crystal  space group  theory  remark  result
InAlP₂  P3m1  HSE06 hybrid DFT  -  conventional cell volume 91.70 Å³; number of formula units Z 1; volume per atom 22.93 Å³
NaPuCl₆  P3̄1m  r2SCAN+rVV10  -  volume of the unit cell (8 atoms) 239.4 Å³
RaSbO₃  Fm3̄m  r2SCAN meta-GGA  -  volume of the unit cell (40 atoms) 630.0 Å³
Ru₈Ag  I4/mmm  DFT (PBEsol)  -  cell volume 246.7 Å³; number of atoms in the cell 18; volume per atom 13.70 Å³
KTmAgO2  P3  r2SCAN meta-GGA  -  unit cell volume (Z = 15) 1216 Å³
Cd₃WN₄  I4̄2m  r2SCAN meta-GGA  -  cell volume V 244.2 Å³; number of formula units Z 2
Nb₃P₄  Immm  PET-MAD-S 1.6 (machine-learned potential)  doubtful: it relaxed to a cell whose proportions differ from the given one's by over 8%  unit cell volume 213.2 Å³; number of formula units Z 2
Mn₅Re₂O₁₂  C2/m  PBE+U  -  unit-cell volume (Z = 2) 462.5 Å³
BaBiO3  Pm-3m  DFT-LDA  -  volume of the conventional unit cell 80.74 Å³; number of atoms in the cell 5
Sc5S2  C2/c  r2SCAN meta-GGA  -  volume of the conventional unit cell (28 atoms) 567.6 Å³
C₁₆H₁₂N₈S₂  P1̄  r2SCAN+rVV10  -  cell volume 382.7 Å³; number of atoms in the cell 38; volume per atom 10.07 Å³
dilithium telluride (Li₂Te)  P4/nmm  WC  -  unit-cell volume (6 atoms) 126.5 Å³
RbNa2ScF6  R3  r2SCAN meta-GGA  -  cell volume V (hexagonal axes, Z = 3) 442.8 Å³
Tc4Os4CN  P-6m2  r2SCAN meta-GGA  -  unit cell volume 123.1 Å³; number of atoms in the cell 10; volume per atom 12.31 Å³
ZrTaF₆  I4/mmm  MACE-MPA-0 (machine-learned potential)  -  volume of the conventional unit cell (16 atoms) 304.0 Å³; volume per atom 19.00 Å³
PtTe  R3̄m  r2SCAN+rVV10  -  cell volume (hexagonal axes, Z = 6) 275.0 Å³; volume per atom 22.92 Å³
CrNb₃Se₈  R3m  r2SCAN+rVV10  -  unit-cell volume (hexagonal axes, Z = 3) 791.3 Å³
cubic titanium(IV) carbide  -  PET-OMAD-S (machine-learned potential)  -  unit cell volume (Z = 4) 79.13 Å³
TiV₂O₄  Fd3̄m  r2SCAN+U+rVV10  -  cell volume V (56 atoms) 613.8 Å³; volume per atom 10.96 Å³
ScAgF₄  P4/mmm  MS-PBEl  -  unit cell volume (6 atoms) 79.88 Å³
Sc₄SiGe₃  Cm  SevenNet-l3i5 (machine-learned potential)  -  volume of the unit cell 305.1 Å³; number of formula units Z 2; volume per atom 19.07 Å³
ZrRuAl  P6̄2m  DFT (PBEsol)  -  cell volume 149.9 Å³; number of atoms in the cell 9; volume per atom 16.66 Å³
PbW₂Re₂O₁₂  Fmmm  r2SCAN meta-GGA  -  volume of the unit cell (Z = 4) 897.6 Å³
MgY₂SnO₆  R3̄  SevenNet-0 (machine-learned potential)  -  conventional cell volume (hexagonal axes) 387.1 Å³; number of formula units Z 3
Na₃Ba₃AsSb₂  P6̄2m  r2SCAN meta-GGA  -  unit cell volume 305.8 Å³; number of formula units Z 1
PtS₂O₈  C2/m  optB88-vdW  -  volume of the unit cell (22 atoms) 289.0 Å³
Ba2PdHO2  Immm  r2SCAN+rVV10  -  cell volume (12 atoms) 202.2 Å³; volume per atom 16.85 Å³
hexagonal rhenium diboride  -  MS2  -  unit cell volume 53.82 Å³; number of formula units Z 2; volume per atom 8.970 Å³
CoRh₅S₈  F4̄3m  r2SCAN meta-GGA  -  conventional cell volume (56 atoms) 949.8 Å³; volume per atom 16.96 Å³
Ga₂SeS  P6̄m2  PET-MAD-S 1.6+D3(BJ) (machine-learned potential)  -  cell volume 183.0 Å³; number of formula units Z 2
Ba3AsN  Pnma  r2SCAN meta-GGA  -  volume of the conventional unit cell 629.2 Å³; number of atoms in the cell 20
Nb2CN  Imm2  HSE06 hybrid DFT  -  cell volume 87.78 Å³; number of atoms in the cell 8; volume per atom 10.97 Å³